Computed values

tetragonal Ca₂Pt₄InGa₃ in P4̄m2, No. 115
functional: r²SCAN
interband imaginary permittivity ε″ at 3 eV: 7.3
interband imaginary permittivity ε″ at 5 eV: 6.6

monoclinic Sc₂Pd₃Zn₂ in C2/m, No. 12
functional: r²SCAN
interband imaginary permittivity ε″ at 0.5 eV: 58
interband imaginary permittivity ε″ at 0.75 eV: 41
interband imaginary permittivity ε″ at 1 eV: 35
interband imaginary permittivity ε″ at 1.25 eV: 27
interband imaginary permittivity ε″ at 1.5 eV: 20
interband imaginary permittivity ε″ at 2 eV: 12

monoclinic LaPTe in P2₁/m, No. 11
functional: r²SCAN+rVV10
interband imaginary permittivity ε″ at 0.5 eV: 12
interband imaginary permittivity ε″ at 0.75 eV: 12
interband imaginary permittivity ε″ at 1 eV: 10
interband imaginary permittivity ε″ at 1.25 eV: 8.6
interband imaginary permittivity ε″ at 1.5 eV: 6.0
interband imaginary permittivity ε″ at 2 eV: 6.3

HfMn2Si2 in I4/mmm
functional: r²SCAN
interband imaginary permittivity ε″ at 0.5 eV: 47
interband imaginary permittivity ε″ at 0.75 eV: 34
interband imaginary permittivity ε″ at 1 eV: 26
interband imaginary permittivity ε″ at 1.25 eV: 22
interband imaginary permittivity ε″ at 1.5 eV: 20
interband imaginary permittivity ε″ at 2 eV: 20

tetragonal Mg₅Pd₄Ga in P4/mmm, No. 123
functional: r²SCAN
interband imaginary permittivity ε″ at 3 eV: 8.2
interband imaginary permittivity ε″ at 5 eV: 4.1

tetragonal La₂Au₃ZnIn₄ in P4̄m2, No. 115
functional: r²SCAN
interband imaginary permittivity ε″ at 3 eV: 12
interband imaginary permittivity ε″ at 5 eV: 5.8

rhombohedral KPuN₂ in R3̄m, No. 166
functional: r²SCAN
interband imaginary permittivity ε″ at 3 eV: 6.6
interband imaginary permittivity ε″ at 5 eV: 4.6

Sr3GeN in Pm-3m
functional: r²SCAN+rVV10
interband imaginary permittivity ε″ at 0.5 eV: 18
interband imaginary permittivity ε″ at 0.75 eV: 15
interband imaginary permittivity ε″ at 1 eV: 7.2
interband imaginary permittivity ε″ at 1.25 eV: 3.8
interband imaginary permittivity ε″ at 1.5 eV: 3.5
interband imaginary permittivity ε″ at 2 eV: 1.4